[r²SCAN] N3Zr4 [#123]: shear modulus = 87 GPa, Young's modulus = 230 GPa